{"formula": "AlCo3Si5", "sg": "C2/c", "xc": "r²SCAN", "unit cell volume [Å³]": 462.7, "number of formula units Z": 4}
{"formula": "Ti3ZrSi4", "sg": "Pmm2", "xc": "PET-OMAD-S (machine-learned potential)", "cell volume V [Å³]": 121.2, "number of formula units Z": 1}
{"formula": "V4C2AsSe", "sg": "P-6m2", "xc": "r²SCAN", "unit cell volume (8 atoms) [Å³]": 95.75, "volume per atom [Å³]": 11.97}
{"formula": "Cd3PbS4", "sg": "Cc", "xc": "HSE06", "cell volume (Z = 4) [Å³]": 859.3, "volume per atom [Å³]": 26.85}